Computed values

With r2SCAN+rVV10, we obtain for 60.5HfO2-31.4SiO2-8.1Sc2O3 glass (mol%) (remark: a learned potential made the glass) a Cahill-Watson-Pohl minimum thermal conductivity at T = 300 K of 0.94 W/(m K), a high-temperature amorphous limit of thermal conductivity (Cahill–Pohl) of 1.0 W/(m K), a longitudinal acoustic velocity of 4.92 km s⁻¹ and a shear wave speed of 2.66 km s⁻¹. Calculations on Si0.83La0.1Al0.07O0.555N0.906 glass with r2SCAN+rVV10 (remark: a learned potential made the glass) yield a Cahill-Watson-Pohl minimum thermal conductivity at T = 300 K of 1.3 W/(m K), a high-temperature amorphous limit of thermal conductivity (Cahill–Pohl) of 1.7 W/(m K), a longitudinal acoustic velocity of 7.72 km s⁻¹ and a shear wave speed of 4.40 km s⁻¹. Calculations on As40Se40Te20 glass with r2SCAN+rVV10 (remark: a learned potential made the glass; its conductivities tend to be high) yield a Cahill-Watson-Pohl minimum thermal conductivity at T = 300 K of 0.25 W/(m K), a high-temperature amorphous limit of thermal conductivity (Cahill–Pohl) of 0.26 W/(m K), a longitudinal acoustic velocity of 2.18 km s⁻¹ and a shear wave speed of 1.15 km s⁻¹. Calculations on 74.2ZnO-25.8In2O3 glass (mol%) with r2SCAN+rVV10 (remark: a learned potential made the glass) yield a Cahill-Watson-Pohl minimum thermal conductivity at T = 300 K of 0.90 W/(m K), a high-temperature amorphous limit of thermal conductivity (Cahill–Pohl) of 1.0 W/(m K), a longitudinal acoustic velocity of 5.06 km s⁻¹ and a shear wave speed of 2.45 km s⁻¹. Calculations on 87.6ZnO-12.4In2O3 glass (mol%) with r2SCAN+rVV10 (remark: a learned potential made the glass) yield a Cahill-Watson-Pohl minimum thermal conductivity at T = 300 K of 0.90 W/(m K), a high-temperature amorphous limit of thermal conductivity (Cahill–Pohl) of 1.0 W/(m K), a longitudinal acoustic velocity of 4.98 km s⁻¹ and a shear wave speed of 2.39 km s⁻¹. Calculations on Sb40Se32Te28 glass with r2SCAN+rVV10 (remark: a learned potential made the glass; its conductivities tend to be high) yield a Cahill-Watson-Pohl minimum thermal conductivity at T = 300 K of 0.24 W/(m K), a high-temperature amorphous limit of thermal conductivity (Cahill–Pohl) of 0.25 W/(m K), a longitudinal acoustic velocity of 2.23 km s⁻¹ and a shear wave speed of 1.16 km s⁻¹. Calculations on 80SnO2-20ZnO glass (mol%) with r2SCAN+rVV10 (remark: a learned potential made the glass) yield a Cahill-Watson-Pohl minimum thermal conductivity at T = 300 K of 0.96 W/(m K), a high-temperature amorphous limit of thermal conductivity (Cahill–Pohl) of 1.1 W/(m K), a longitudinal acoustic velocity of 5.23 km s⁻¹ and a shear wave speed of 2.64 km s⁻¹. With r2SCAN+rVV10, we obtain for amorphous Al55La29Nb16 oxide (remark: a learned potential made the glass) a Cahill-Watson-Pohl minimum thermal conductivity at T = 300 K of 1.0 W/(m K), a high-temperature amorphous limit of thermal conductivity (Cahill–Pohl) of 1.1 W/(m K), a longitudinal acoustic velocity of 5.55 km s⁻¹ and a shear wave speed of 2.89 km s⁻¹.